Simulation summary

GW (G0W0 from r²SCAN) run on Ga8As7P (F-43m) finished: calculated band gap = 1.6 eV
HSE06 run on Tl2Sc2US6 (C2/m) finished: calculated band gap = 2.4 eV
HSE06 run on Pb2CdSnTe4 (P2/m) finished: calculated band gap = 0.0 eV
r2SCAN run on Ta3FeRu2 (Cmmm) finished: calculated band gap = 0.0 eV
HSE06 run on CrIr3 (Pm-3m), [111] axis strained uniaxially by +3% (remark: doubtful) finished: calculated band gap = 0.0 eV
HSE06+D3 run on Zn3BeS4 (R3m) finished: calculated band gap = 3.9 eV
mBEEF run on InGaSe2 (Pmn21), on the lattice of InGaS2 finished: calculated band gap = 0.9 eV
HSE06 run on La0.25Gd1.75O3 (P-3m1), random-alloy phase finished: calculated band gap = 5.5 eV